hexagonal LaIr6Ge6 (space group P6/mmm), 193Ir Mössbauer spectroscopy
functional: DFT (r2SCAN)
Ir isomer shift relative to Ir metal: -1.01 mm/s

cubic Mg2Ir6B (space group Fm-3m), 193Ir Mössbauer spectroscopy
functional: DFT (r2SCAN)
Ir isomer shift relative to Ir metal: 0.04 mm/s

hexagonal Nb2Fe3Ir (space group P6_3/mmc), 193Ir Mössbauer spectroscopy
functional: DFT (r2SCAN)
Ir isomer shift relative to Ir metal: 1.82 mm/s

orthorhombic Ru3IrGa4 (space group Pmmm), 193Ir Mössbauer spectroscopy
functional: DFT (r2SCAN)
Ir isomer shift relative to Ir metal: -1.01 mm/s